First-principles data

When HgCr<sub>2</sub>Se<sub>4</sub> (mercury chromium selenide) (Fd-3m, cubic) is calculated with PBE, the longitudinal wave velocity v<sub>l</sub> is 3.89 km s⁻¹, the shear-wave speed is 1.94 km s⁻¹ and the T<sub>Debye</sub> is 227 K. Experimentally, HgCr2Se4 (Fd-3m) has a Debye temperature of 540 K (spinel, high temperature range).

When cubic SrF2 (Fm-3m) is calculated with LAK, the longitudinal wave velocity v<sub>l</sub> is 5.54 km s⁻¹, the shear-wave speed is 3.02 km s⁻¹ and the T<sub>Debye</sub> is 395 K. When SrF2 (Fm-3m) is measured, the longitudinal speed of sound is 5.21 km/s (fluorite, polycrystal), the transverse speed of sound is 2.856 km/s (fluorite, 295 K, Hill average of single-crystal constants, ultrasonic pulse) and the Debye temperature is 378 K (cubic, single crystal).

When chalcopyrite zinc germanium arsenide is calculated with r2SCAN, the longitudinal wave velocity v<sub>l</sub> is 4.92 km s⁻¹, the shear-wave speed is 2.88 km s⁻¹ and the T<sub>Debye</sub> is 334 K. In experiments on it, the transverse speed of sound is 2.73 km/s and the Debye temperature is 263 K (from elastic constants).